Calculated properties

Crystal & Space group & Case & Functional & Remark & Result \\
\hline
Sc6As2PSe3 & C2/m & +1.2% uniaxial strain along [100] & PBEsol & - & D(E) averaged from about 0.4 eV below to about 0.4 eV above E$_F$ 0.396 states/eV per atom; strain energy per atom 1.248 meV/atom; σ (uniaxial, tension positive) 1.736 GPa \\
NbW3S6Se2 & P-6m2 & neutral S vacancy (site 1 of 3), 36-atom cell & rVV10 & - & D(E) averaged from about 0.4 eV below to about 0.4 eV above E$_F$ 0.270 states/eV per atom \\
rhombohedral MoB$_3$ (molybdenum triboride) & R$\bar{3}$m & Ga on the B site (Ga$_{\mathrm{B}}$), 1 out of 24 & HSE06 & - & D(E) averaged from about 0.4 eV below to about 0.4 eV above E$_F$ 0.096 states/eV per atom \\
rhombohedral MoTa$_4$Te$_{10}$ & R3m & - & r²SCAN+rVV10 & - & D(E) averaged from about 0.4 eV below to about 0.4 eV above E$_F$ 0.550 states/eV per atom \\
cubic ZnCu$_6$O$_8$ & Fm$\bar{3}$m & Mg on the Zn site (Mg$_{\mathrm{Zn}}$), 1 out of 4 & LDA+U & - & D(E) averaged from about 0.4 eV below to about 0.4 eV above E$_F$ 0.443 states/eV per atom \\
TiW3N4 & Imm2 & - & optB88-vdW & - & D(E) averaged from about 0.4 eV below to about 0.4 eV above E$_F$ 0.397 states/eV per atom \\
trigonal Ti$_5$NbC$_6$ & P$\bar{3}$m1 & neutral C-site vacancy (V$_{\mathrm{C}}$) (site 1 of 3), supercell size: 48 atoms & r2SCAN & - & D(E) averaged from about 0.4 eV below to about 0.4 eV above E$_F$ 0.240 states/eV per atom \\
monoclinic BiAg$_5$O$_5$ & C2/m & - & BLYP & - & D(E) averaged from about 0.4 eV below to about 0.4 eV above E$_F$ 0.371 states/eV per atom \\
tetragonal Ru$_3$CuNi$_2$Pt$_2$ & I4mm & - & rVV10 & - & D(E) averaged from about 0.4 eV below to about 0.4 eV above E$_F$ 1.438 states/eV per atom \\
CaNi2SiAs & I4mm & neutral Ni vacancy, 25-atom cell & HSE06 & - & D(E) averaged from about 0.4 eV below to about 0.4 eV above E$_F$ 0.412 states/eV per atom \\
hexagonal AlMgB$_4$ & P6/mmm & 1/1 SL & N12-SX & - & D(E) averaged from about 0.4 eV below to about 0.4 eV above E$_F$ 0.084 states/eV per atom \\
orthorhombic Ag$_2$Te$_2$O$_7$ & Imma & biaxially strained by +1.5% in the (001) plane, cell otherwise fixed & PBEsol & doubtful: the average over energy may be far from the value at the Fermi level itself, and can even change the other way & D(E) averaged from about 0.4 eV below to about 0.4 eV above E$_F$ 0.336 states/eV per atom \\
D022 NbPd3 & I4/mmm & Ge substituting for Pd (site 1 of 2), 3.7% Ge & LDA & - & D(E) averaged from about 0.4 eV below to about 0.4 eV above E$_F$ 0.513 states/eV per atom \\
orthorhombic Ni$_2$TiSi$_2$ & Fmmm & - & AM05 & - & D(E) averaged from about 0.4 eV below to about 0.4 eV above E$_F$ 0.672 states/eV per atom \\
triclinic Nb$_2$TaSi$_5$Ge & P1 & - & PBEsol & - & D(E) averaged from about 0.4 eV below to about 0.4 eV above E$_F$ 0.315 states/eV per atom; Hill shear modulus 143.9 GPa; VRH Young's modulus 343.2 GPa; ω$_{max}$(Γ) of the simulation cell 399.5 1/cm; enthalpy of mixing ΔH$_{mix}$ from the C222 end members TaNb$_2$Ge$_6$ and TaNb$_2$Si$_6$ 8.913 meV/atom; isotropic Poisson ratio (VRH) 0.192 \\
Ca2Mg5As3N2 & I4/mmm & - & r2SCAN & - & D(E) averaged from about 0.4 eV below to about 0.4 eV above E$_F$ 0.475 states/eV per atom \\
Sn4AuCuMg2Ba4 & Imm2, No. 44 & - & SOGGA11 & - & D(E) averaged from about 0.4 eV below to about 0.4 eV above E$_F$ 0.658 states/eV per atom \\
monoclinic Ni$_4$Pd$_3$IrSi$_8$ & Cm & neutral Pd self-interstitial (Pd$_{\mathrm{i}}$), supercell size: 32 atoms & r2SCAN & - & D(E) averaged from about 0.4 eV below to about 0.4 eV above E$_F$ 0.272 states/eV per atom \\
cubic Cr$_2$V & Fd$\bar{3}$m & - & PBEsol & - & D(E) averaged from about 0.4 eV below to about 0.4 eV above E$_F$ 1.245 states/eV per atom \\
Au8CuSn2 & Immm & neutral C interstitial, 33-atom cell & PBEsol & - & D(E) averaged from about 0.4 eV below to about 0.4 eV above E$_F$ 0.328 states/eV per atom \\
Ni2AgPb & Fm-3m & - & LDA & - & D(E) averaged from about 0.4 eV below to about 0.4 eV above E$_F$ 0.632 states/eV per atom \\
cubic Pt$_3$CoMg$_4$Sb$_4$ & P$\bar{4}$3m & - & PBEsol & - & D(E) averaged from about 0.4 eV below to about 0.4 eV above E$_F$ 0.515 states/eV per atom; ω$_{max}$(Γ) of the simulation cell 272.3 1/cm; enthalpy of mixing ΔH$_{mix}$ from the F$\bar{4}$3m end members MgCoSb and MgPtSb -7.487 meV/atom \\
tetragonal NiLaGeN & P4/nmm & neutral La-site vacancy (V$_{\mathrm{La}}$), supercell size: 32 atoms & PBEsol & - & D(E) averaged from about 0.4 eV below to about 0.4 eV above E$_F$ 0.441 states/eV per atom \\
orthorhombic TiAl (titanium aluminide) & Cmcm & - & r2SCAN & - & D(E) averaged from about 0.4 eV below to about 0.4 eV above E$_F$ 0.756 states/eV per atom; ω$_{max}$(Γ) of the simulation cell 433.8 1/cm \\